Computed values

MnAgCuAl (F-43m)
functional: DFT-LDA
remark: another spin order may be lower
magnetic moment: 3.53 μB/formula unit

CoB2 (P6/mmm)
functional: DFT (PBE)
magnetic moment: 0.00 μB/formula unit

Na3Co2O4 (C2/c)
functional: r2SCAN meta-GGA
magnetic moment: 0.00 μB/formula unit

Na3I2Cl (P-3m1)
functional: r²SCAN+rVV10
magnetic moment: 0.00 μB/formula unit